DFT results

* Co2Fe (space group No. 15), +2.4% uniaxial deformation along [010]: SevenNet-0 (machine-learned potential) lowest ω_opt(Γ) (< 0 if imaginary) 106.7 cm^-1
* FIO2 (space group No. 9): HSE06+D3(BJ) (remark: doubtful: it relaxed to a cell whose proportions differ from the given one's by over 8%) lowest ω_opt(Γ) (< 0 if imaginary) 85.86 cm^-1
* Ba2LaO6Ta (space group No. 12), at 10 GPa: PET-MAD-S 1.6 (machine-learned potential) lowest ω_opt(Γ) (< 0 if imaginary) 64.19 cm^-1
* Ti6IrBi (space group Pm-3): r2SCAN meta-GGA lowest ω_opt(Γ) (< 0 if imaginary) 96.60 cm^-1
* Ni2GeO4 (space group Fd-3m), at 8 GPa: DFT (PBEsol) lowest ω_opt(Γ) (< 0 if imaginary) 167.0 cm^-1
* Ag2Ga2LaSr (space group No. 164), +2.4% uniaxial deformation along [11-20], cell otherwise fixed: r2SCAN meta-GGA lowest ω_opt(Γ) (< 0 if imaginary) 64.79 cm^-1
* Br3ClV (space group No. 31), at 1 GPa: r²SCAN+D3(BJ) lowest ω_opt(Γ) (< 0 if imaginary) -286.7 cm^-1
* AsGeNa (space group No. 160): DFT-LDA lowest ω_opt(Γ) (< 0 if imaginary) 105.9 cm^-1
* Ni5Pb (space group R32), on the lattice of Pd5Pb: MACE-MPA-0 (machine-learned potential) lowest ω_opt(Γ) (< 0 if imaginary) -72.69 cm^-1
* Al3Co2Nb3 (space group No. 189): DFT (PBEsol) lowest ω_opt(Γ) (< 0 if imaginary) 129.4 cm^-1
* Lu5N4 (space group R-3m), on the lattice of Sc5N4: r²SCAN+D3(BJ) lowest ω_opt(Γ) (< 0 if imaginary) 62.01 cm^-1
* Nb4Pb4BiSb3 (space group I4mm): PET-OMat-S (machine-learned potential) lowest ω_opt(Γ) (< 0 if imaginary) 22.66 cm^-1